With r²SCAN+rVV10, we obtain for TeZn₂ (space group Fm3̄m, cubic) an energy of formation of 0.3 eV/atom.
With MACE-MPA-0 (machine-learned potential), we obtain for CdPb₂S₃ (space group P3̄m1, trigonal) an energy of formation of -0.5 eV/atom.
With DFT (PBEsol), we obtain for CCaP₂ (space group R3̄m, rhombohedral) an energy of formation of 0.0 eV/atom.
With rev-vdW-DF2, we obtain for KNaZn2P2 (space group Pmma) an energy of formation of -0.5 eV/atom.
Calculations on InGaNAs (space group I212121) with PBE+D3(BJ) yield an energy of formation of -0.1 eV/atom.
Calculations on ordered Si₁.₇₅Ge₁.₂₅N₄ (space group P1, triclinic) with PBE+D3 (remark: doubtful: it includes the strain energy of another functional's geometry) yield an energy of formation of -0.7 eV/atom.
Calculations on LiSr2AgAs2 (space group P-6m2) with r²SCAN+rVV10 yield an energy of formation of -1.1 eV/atom.
Calculations on H₃Ta₂W (space group Cccm, orthorhombic) with DFT (r2SCAN) yield an energy of formation of 0.0 eV/atom.
Calculations on GeSeTe₃Zr (space group P2₁/m, monoclinic) with DFT (r2SCAN) yield an energy of formation of -0.7 eV/atom.
Calculations on I₇Nb₃S (space group P3m1, trigonal) with r²SCAN+D3 yield an energy of formation of -0.8 eV/atom.
With vdW-DF-cx, we obtain for PtRb₂Se₂ (space group Immm, orthorhombic) an energy of formation of -0.9 eV/atom.
With r²SCAN+rVV10, we obtain for Br₃ClZn (space group P2₁/m, monoclinic) an energy of formation of -0.7 eV/atom.
With DFT (PBE), we obtain for C₂ScW (space group I4₁/amd, tetragonal) an energy of formation of -0.4 eV/atom.
With r²SCAN+rVV10, we obtain for BaPdSi (space group P2₁3, cubic) an energy of formation of -0.8 eV/atom.
With RPBE, we obtain for B2AlNP2 (space group Imm2) (remark: doubtful: it includes the strain energy of another functional's geometry) an energy of formation of -0.2 eV/atom.
Calculations on silver titanium phosphate (space group R3̄c, rhombohedral) with r²SCAN+rVV10 yield an energy of formation of -2.6 eV/atom.